In5AlAs2P4 [P1], (010) in-plane biaxial strain of -0.5%
functional: r2SCAN meta-GGA
mean atomic volume: 25.5 A^3/atom

Li2NaZnF6 [Fm-3m]
functional: rMS-RPBEl
mean atomic volume: 14.1 A^3/atom

In7P5Sb2 [R3m]
functional: DFT (PBEsol)
mean atomic volume: 27.9 A^3/atom

Hf5TiC2N4 [C2/m], +1.5% biaxial strain in the (001) plane
functional: DFT (PBEsol)
mean atomic volume: 11.6 A^3/atom